At the r2SCAN+U level, Co3Rb2F8 [C2/m, monoclinic] shows a Co–F nearest-neighbor distance of 2.02 angstrom and a Rb–F nearest-neighbor distance of 2.69 angstrom.
At the DFT-r2SCAN level, NaInS2 [R-3m] shows a G-modulus of 33 GPa and a Young modulus of 82 GPa.
At the PET-OMat-S (machine-learned potential) level, Fe3CuSi4 [R3] shows a volume per atom of 11.2 A^3/atom.
At the DFT-r2SCAN level, In3Cu2Ba [P6/mmm, hexagonal] shows a reflectivity at 450 nm of 56 %, a reflectivity at 550 nm of 66 %, a reflectivity at 633 nm of 69 % and a reflectivity at 650 nm of 70 %.
According to r2SCAN+rVV10, SrAg2Cs3Br9 [P-3m1, trigonal] has an abs. cross section per particle volume (small sphere in water, 400–700 nm) of 7.2 μm²/μm³ and an abs. cross section per particle volume (small sphere in water, 700–1350 nm) of 19 μm²/μm³.
At the HSE06+BSE level, Li2TlPO4 [I-42m] (-1% uniaxial strain along [100]) shows an E_b (lowest direct exciton) of 0.574 eV, an energy of the first bright exciton of 3.917 eV and a refractive index at 589 nm including excitonic effects of 2.133.
According to DFT-r2SCAN, Ni2BaAs4 [Fddd, orthorhombic] has a reflectivity at 450 nm of 43 %, a reflectivity at 550 nm of 46 %, a reflectivity at 633 nm of 47 % and a reflectivity at 650 nm of 48 %.
According to DFT-r2SCAN, NiCN2 [P63/mmc, hexagonal] has a hull distance of 48 meV atom⁻¹, a cohesive energy per atom of 5.42 eV/atom and a crystal density of 4.18 g/cm3.